Simulation summary

- HfTa2AlC4 in P1: DFT (r2SCAN) volume of the conventional unit cell (8 atoms) 88.90 Å³, volume per atom 11.11 Å³
- C18H20B2F6MnN12Sb in P-1: r2SCAN+rVV10 volume of the conventional unit cell (60 atoms) 591.6 Å³
- In$_2$CoSn in P6$_3$/mmc: SevenNet-l3i5 (machine-learned potential) volume of the conventional unit cell (8 atoms) 163.4 Å³
- monoclinic zirconium(IV) oxide in P2$_1$/c: SevenNet-l3i5 (machine-learned potential) volume of the conventional unit cell 146.8 Å³, number of atoms in the cell 12, volume per atom 12.24 Å³
- rock-salt scandium monophosphide: AM05 volume of the conventional unit cell 144.9 Å³, number of formula units Z 4, volume per atom 18.11 Å³
- TeSe$_2$ in P4$_1$2$_1$2: rev-vdW-DF2 volume of the conventional unit cell (Z = 4) 363.2 Å³
- Nb$_6$CoRh in Pm-3: hybrid DFT (HSE06) volume of the conventional unit cell (8 atoms) 131.1 Å³
- Sc$_9$B$_3$In$_2$Sn in P-3m1: DFT (r2SCAN) volume of the conventional unit cell (Z = 1) 306.4 Å³
- SiGe in R3m: DFT (r2SCAN) volume of the conventional unit cell (hexagonal axes) 512.9 Å³, number of formula units Z 12
- SbOF in Pnma: DFT (PBE) volume of the conventional unit cell (12 atoms) 226.4 Å³
- La$_4$N$_3$ in Pm-3m: LAK volume of the conventional unit cell 152.1 Å³, number of atoms in the cell 7
- LiBeN2H5F4 in Pna21: DFT (r2SCAN) volume of the conventional unit cell (Z = 4) 435.2 Å³
- Y$_8$GeAs$_4$S$_3$ in R-3m: DFT (r2SCAN) volume of the conventional unit cell (hexagonal axes, Z = 3) 1130 Å³, volume per atom 23.54 Å³
- VW$_2$ in C2/m: hybrid DFT (HSE06) volume of the conventional unit cell (12 atoms) 178.3 Å³
- Sc$_2$CrCu$_9$ in P4/mmm: DFT (PBEsol) volume of the conventional unit cell 161.2 Å³, number of atoms in the cell 12
- A15 Nb3Sn in Pm-3n: optB88-vdW volume of the conventional unit cell (Z = 2) 149.8 Å³
- YPt$_2$Au$_3$ in P6/mmm: DFT (r2SCAN) volume of the conventional unit cell (Z = 1) 115.9 Å³
- Li$_2$CuAs in P6$_3$/mmc: DFT (r2SCAN) volume of the conventional unit cell (8 atoms) 118.4 Å³
- La$_2$YAl$_3$O$_9$ in Cmmm: SevenNet-l3i5 (machine-learned potential) volume of the conventional unit cell 324.5 Å³, number of atoms in the cell 30
- ZrNb$_2$CrC$_4$ in R3m: PET-OMat-S (machine-learned potential) volume of the conventional unit cell (hexagonal axes) 266.8 Å³, number of atoms in the cell 24
- TmAgTe₂ in P3m1: r2SCAN+rVV10 volume of the conventional unit cell 122.9 Å³, number of atoms in the cell 4, volume per atom 30.73 Å³
- Cd$_3$HgO$_4$ in Pmn2$_1$: MACE-MPA-0 (machine-learned potential) volume of the conventional unit cell 279.7 Å³, number of formula units Z 2, volume per atom 17.48 Å³
- InGa$_4$N$_3$As$_2$ in R3m: DFT (PBEsol) volume of the conventional unit cell (hexagonal axes, Z = 3) 490.4 Å³, volume per atom 16.35 Å³
- ordered AlAs$_{0.5}$Sb$_{0.5}$ in P-4m2: MACE-MPA-0 (machine-learned potential) volume of the conventional unit cell 105.4 Å³, number of atoms in the cell 4, volume per atom 26.36 Å³